With PBEsol+DMFT, we obtain for V$_{4}$N (#221) (+0.5% isotropic strain within the (110) plane) an electronic heat capacity coefficient γ of 21.940 mJ/(mol K²).
With r2SCAN, we obtain for Ca3RhGe3 (Cmcm) an energy above hull of 61 meV/atom, a cohesive energy of 4.06 eV/atom, a states at Fermi level of 0.49 per eV per atom, an unenhanced Sommerfeld coefficient of 8.12 mJ/(mol K²) and a density of 4.76 g/cm³.
With PBEsol+DMFT, we obtain for V$_{3}$RuN (#221) an electronic heat capacity coefficient γ of 12.690 mJ/(mol K²).
With r2SCAN, we obtain for HfMnRu$_{2}$ (#225) an energy above hull of 51 meV/atom, a cohesive energy of 5.99 eV/atom, a states at Fermi level of 0.64 per eV per atom, an unenhanced Sommerfeld coefficient of 6.00 mJ/(mol K²), a density of 11.83 g/cm³ and a formation energy with spin-orbit coupling of -0.445 eV/atom.
With r2SCAN, we obtain for Ca$_{5}$Ge$_{2}$As$_{6}$ (#55) an energy above hull of 39 meV/atom, a cohesive energy of 3.73 eV/atom, a states at Fermi level of 0.03 per eV per atom, an unenhanced Sommerfeld coefficient of 1.0 mJ/(mol K²) and a density of 4.16 g/cm³.
Calculations on Cu$_{3}$TcBr$_{2}$F$_{6}$ (#12) with r2SCAN yield an energy above hull of 58 meV/atom, a cohesive energy of 3.71 eV/atom, a states at Fermi level of 0.33 per eV per atom, an unenhanced Sommerfeld coefficient of 9.5 mJ/(mol K²) and a density of 4.34 g/cm³.
With r2SCAN, we obtain for amorphous iron-cobalt-boron alloy (82 at.% Fe, 6 at.% Co and 12 at.% B) (remark: a learned potential made the glass) a vibrational entropy at 300 K of 3.20 k_B per atom and a zero-point energy of 44.1 meV/atom.
With r2SCAN, we obtain for CrCoP (P-62m) an energy above hull of 15 meV/atom, a cohesive energy of 4.41 eV/atom, a states at Fermi level of 0.68 per eV per atom, an unenhanced Sommerfeld coefficient of 4.80 mJ/(mol K²) and a density of 6.85 g/cm³.
Calculations on Ti$_{4}$CuAg (#123) (in the Ti$_{4}$AuAg lattice) with PBEsol+DMFT yield an electronic heat capacity coefficient γ of 11.520 mJ/(mol K²).
Calculations on K2S3 (Cmc21) with r2SCAN+rVV10 yield a vibrational entropy (50 K) of 22.0 J/(mol K), a vibrational entropy (100 K) of 66.0 J/(mol K), a vibrational entropy (200 K) of 132.0 J/(mol K), a vibrational entropy (298 K) of 176.5 J/(mol K), a vibrational entropy (600 K) of 260.0 J/(mol K) and a vibrational entropy (1000 K) of 323.0 J/(mol K). In experiments on it, the standard entropy is 180 J/(mol K) (orthorhombic).
With PBEsol+DMFT, we obtain for Co3Pd2Pt3 (P3m1) an electronic heat capacity coefficient γ of 208.40 mJ/(mol K²).
Calculations on Y3Ni4In4 (Immm) with r2SCAN yield an energy above hull of 98 meV/atom, a cohesive energy of 4.11 eV/atom, a states at Fermi level of 0.67 per eV per atom, an unenhanced Sommerfeld coefficient of 17.4 mJ/(mol K²) and a density of 7.38 g/cm³.